| Formula | Space group | System | Theory | Remark | Result |
|---|---|---|---|---|---|
| Cs2SrC2O6 | R-3m, rhombohedral | - | DFT (r2SCAN) | - | Sr NQCC (absolute value) 29.3 MHz; highest nuclear quadrupole resonance frequency of strontium 4.89 MHz; Vzz at the C nucleus 3.04 ×10²¹ V/m²; quadrupole asymmetry parameter for carbon 0.00; Vzz at the O nucleus -12.3 ×10²¹ V/m²; quadrupole asymmetry parameter for oxygen 0.99 |
| VTlNa2Cl6 | P1, triclinic | - | r2SCAN+U+rVV10 | - | net magnetic moment μ 0.20 μB per atom |
| Nb3Se4 | P63/m, hexagonal | (10-10) facet | DFT (r2SCAN) | - | surface formation energy 0.63 J/m2 |
| C24H30N4O6P2 | P-1, triclinic | - | r2SCAN+rVV10 | - | energy above hull (E_hull) 158 meV/atom; cohesive energy 4.86 eV atom⁻¹; density ρ 1.54 g cm⁻³ |
| AlGaZnTe4 | I-4, tetragonal | - | r2SCAN+rVV10 and r2SCAN | - | Fröhlich coupling constant α for electrons 0.394; electron polaron binding energy Ep 11 meV; electron polaron effective mass 0.41 m0; dimensionless Fröhlich hole–phonon coupling constant 0.508; E_bind of the hole polaron 14 meV |
| CrZn2SbO6 | P21/m, monoclinic | - | r2SCAN+U | - | net magnetic moment μ 0.30 μB per atom |
| Sn2MnTi6 | P-62m, hexagonal | - | DFT (r2SCAN) | - | N(EF) including spin-orbit coupling 0.64 per eV per atom |
| GaSc6As2Se3 | C2/m, monoclinic | - | DFT (r2SCAN) | - | Sc–Ga nearest-neighbor distance 2.68 Å; Sc–As nearest-neighbor distance 2.69 Å; Sc–Se nearest-neighbor distance 2.77 Å |
| ordered In0.75Al0.25P | P-43m, cubic | - | DFT (r2SCAN) | - | average on-site IFC (In) 146 N/m; average on-site IFC (Al) 159 N/m; average on-site IFC (P) 172 N/m |
| Zr12Al3Sb | Pmmm | - | DFT (r2SCAN) | - | Js 0.084 T; spin polarization at the Fermi level 15 % |
| InHfH | P-6m2, hexagonal | - | DFT (r2SCAN) | - | Hf 5d projected DOS at the Fermi level (states/eV per Hf atom) 0.60; In 5s projected DOS at the Fermi level (states/eV per In atom) 0.014; In 5p projected DOS at the Fermi level (states/eV per In atom) 0.15; H 1s projected DOS at the Fermi level (states/eV per H atom) 0.004 |
| Cu2SrGeS4 | C2, monoclinic | - | DFT (r2SCAN) | without LO-TO splitting | highest-frequency Γ mode without LO–TO splitting 401 cm-1 |
| Cu2MgLa | P63/mmc, hexagonal | - | DFT (r2SCAN) | - | energy above hull (E_hull) 29 meV/atom; cohesive energy 3.51 eV atom⁻¹; density ρ 5.78 g cm⁻³ |
| tetragonal Ba2SnO4 (001) deposited on 6H SiC (10-10) | - | - | r2SCAN+rVV10 with HSE06 band edges | - | valence-band edge of Ba2SnO4 above that of SiC -2.06 eV; conduction-band edge of Ba2SnO4 above that of SiC -0.550 eV |
| ordered Y2Sn0.5Ge0.5N | P-6m2, hexagonal | - | DFT (r2SCAN) | - | compression modulus 104 GPa |
| Ta2Mo | P4/mmm | - | DFT (r2SCAN) | - | resistivity ρ at 300 K 12.2 micro-ohm cm |
| W6AgTe6 | C2/m, monoclinic | - | r2SCAN+rVV10 | - | formation energy per atom -0.04 eV atom⁻¹ |
| In2GaFe5 | P4/mmm, tetragonal | - | DFT (PBEsol) | - | density ρ 8.823 g cm⁻³; avg. NN distance rNN 2.539 Å; unit-cell edge length a 6.208 Å; c lattice constant 5.650 Å; ⟨d⟩ from the In site to its 8 NNs 2.660 Å |
| AlGa8 | I4/mmm, tetragonal | - | DFT (r2SCAN) | - | intensity reflection coefficient at 450 nm 93 %; intensity reflection coefficient at 550 nm 92 %; intensity reflection coefficient at 633 nm 90 %; intensity reflection coefficient at 650 nm 90 % |
| PaOSeI | R3m, rhombohedral | - | r2SCAN+rVV10 | - | energy above hull (E_hull) 0.0 meV/atom; cohesive energy 5.72 eV atom⁻¹; density ρ 7.75 g cm⁻³; formation energy E_f calculated with spin–orbit coupling (SOC) -2.269 eV atom⁻¹ |
| LiLa4CuO8 | Cmmm | - | GW (G₀W₀@HSE06) | - | calculated energy gap 3.43 eV |
| MnCdAc2O6 | C2/m, monoclinic | - | r2SCAN+U | - | formation energy per atom -2.79 eV atom⁻¹ |
| CdTe3 | Im-3m | - | DFT (r2SCAN) | - | compression modulus 52 GPa |
| AuPdCa4 | C2/c, monoclinic | - | DFT (r2SCAN) | - | Ca 3d projected DOS at the Fermi level (states/eV per Ca atom) 0.43; Pd 4d projected DOS at the Fermi level (states/eV per Pd atom) 0.088; Au 5d projected DOS at the Fermi level (states/eV per Au atom) 0.032 |
| NaAuS3 | C2/c | - | DFT (r2SCAN) | - | V/N 24.2 Å3/atom |
| PtNiTa6 | Pm-3, cubic | - | hybrid DFT (HSE06) | - | V/N 16.7 Å3/atom |
| V2Ti2CN3 | Cmmm, orthorhombic | - | AM05 | - | density of states N(E) averaged over approximately EF ± 0.2 eV 0.523 states/eV per atom |
| VMn2Na2Se4 | C2/m, monoclinic | - | DFT (r2SCAN) | - | net magnetic moment μ 0.00 μB per atom |
| CaTm5MgS8 | Cmc21 | - | DFT (r2SCAN) | - | minimum plasma energy over polarizations 0.56 eV; ratio of the second-largest to the largest principal plasma energy 0.93; solar absorptance of a flat surface 60 %; daylight transmittance at a film thickness of 200 nm 2 %; plasmonic figure of merit −ε′/ε″ at 555 nm 0.00; reflectivity at 555 nm 17 % |
| ZrGaSbO6 | P42nm, tetragonal | - | DFT (r2SCAN) | - | G 102 GPa; modulus of elasticity in tension 263 GPa; lateral contraction ratio ν 0.29; density ρ 6.08 g cm⁻³; bulk modulus 207 GPa; universal anisotropy index A^U 1.1 |
| rhombohedral HgIn (01-12)/rhombohedral RbDyS2 (10-14) interface | - | - | r2SCAN+rVV10 | - | smallest cross-interface atomic separation 2.71 Å; interfacial dipole energy 1.12 eV |
| Y2Ga2Te | R-3m | - | PBEsol + spin-orbit coupling | - | Drude plasma frequency 2.7 eV; r.m.s. band velocity at the Fermi level 0.56 ×10⁶ m/s; ħω_ln 16 meV; λ-weighted rms phonon frequency √⟨ω²⟩ 18 meV; EPC constant λ × second moment of the phonon energy ⟨ω²⟩ 52 meV²; phonon energy at which the cumulative electron-phonon coupling λ(ω) reaches half its total 18 meV |